Formula; Space group; Method; Result
PtRh₂Cu; Cmmm; PBEsol+DMFT; linear specific heat coefficient γ 17.944 mJ/(mol K²)
Sc₅TiP₆; C2/m; DFT-r2SCAN; "energy above hull (E_hull) 19 meV/atom; E_coh 5.37 eV/atom; electronic density of states at the Fermi level N(E_F) 0.20 per eV per atom; bare Sommerfeld coefficient 5.8 mJ/(mol K²); density 3.50 g/cm3"
HoFe₆Sn₆; Immm; DFT-r2SCAN; "energy above hull (E_hull) 64 meV/atom; electronic density of states at the Fermi level N(E_F) 0.38 per eV per atom; bare Sommerfeld coefficient 11.6 mJ/(mol K²); density 8.89 g/cm3; net magnetic moment excluding 4f moments 0.00 μB per formula unit"
Ti5CoSb3; P63/mcm; DFT-r2SCAN; "energy above hull (E_hull) 57 meV/atom; E_coh 4.51 eV/atom; electronic density of states at the Fermi level N(E_F) 0.54 per eV per atom; bare Sommerfeld coefficient 11.52 mJ/(mol K²); density 7.04 g/cm3; energy of formation including the spin-orbit interaction -0.528 eV/atom"
La2FeNiSi4; Amm2; DFT-r2SCAN; "energy above hull (E_hull) 38 meV/atom; E_coh 5.17 eV/atom; electronic density of states at the Fermi level N(E_F) 0.54 per eV per atom; bare Sommerfeld coefficient 10.24 mJ/(mol K²); density 5.72 g/cm3"
Cu₃Sn:Zn (1 Zn_Sn per 10 Sn sites); -; DFT-r2SCAN; "volume change relative to the constituent elements -8.74 %; enthalpy of formation -0.00517 eV/atom; ΔE vs. competing phases 0.024 eV/atom"
CaMg6VO8; P4/mmm; r2SCAN+U; "vibrational entropy at 50 K 3 J/(mol K); vibrational entropy at 100 K 32 J/(mol K); vibrational entropy at 200 K 141 J/(mol K); vibrational entropy at 298 K 250 J/(mol K); vibrational entropy at 600 K 491 J/(mol K); vibrational entropy at 1000 K 685 J/(mol K)"
Y₂MgZn₄; C2/m; DFT-r2SCAN; "energy above hull (E_hull) 35 meV/atom; E_coh 2.63 eV/atom; electronic density of states at the Fermi level N(E_F) 0.50 per eV per atom; bare Sommerfeld coefficient 8.26 mJ/(mol K²); density 5.53 g/cm3"
AgNi2Cu2; Fmm2; PBEsol+DMFT; linear specific heat coefficient γ 24.835 mJ/(mol K²)
Y₄AsPTe₂; P2/m; r2SCAN+rVV10; "energy above hull (E_hull) 15 meV/atom; E_coh 5.42 eV/atom; electronic density of states at the Fermi level N(E_F) 0.38 per eV per atom; bare Sommerfeld coefficient 7.28 mJ/(mol K²); density 5.68 g/cm3; energy of formation including the spin-orbit interaction -1.794 eV/atom"
TaCoZn₂; P4mm; DFT-r2SCAN; "energy above hull (E_hull) 110 meV/atom; E_coh 3.97 eV/atom; electronic density of states at the Fermi level N(E_F) 0.48 per eV per atom; bare Sommerfeld coefficient 4.52 mJ/(mol K²); density 10.95 g/cm3; energy of formation including the spin-orbit interaction -0.064 eV/atom"
ScPtAl₄Ge₂; R3̄m; DFT-r2SCAN; "energy above hull (E_hull) 0.0 meV/atom; E_coh 4.65 eV/atom; electronic density of states at the Fermi level N(E_F) 0.21 per eV per atom; bare Sommerfeld coefficient 3.92 mJ/(mol K²); density 5.52 g/cm3; energy of formation including the spin-orbit interaction -0.672 eV/atom"